Computed values

InGa3AlAs5 (R3m) by r2SCAN => volume of the unit cell (hexagonal axes, 30 atoms) 716.9 Å³, volume per atom 23.90 Å³
Li3Au (Fm-3m, #225) by PBE => volume of the unit cell 252.2 Å³, number of formula units Z 4
CaLaYZn (I4/mmm) by BEEF-vdW => volume of the unit cell (Z = 4) 514.0 Å³
CdCu3S3Se (Pmm2) by PET-OMAD-S (machine-learned potential) => volume of the unit cell (8 atoms) 154.3 Å³, volume per atom 19.29 Å³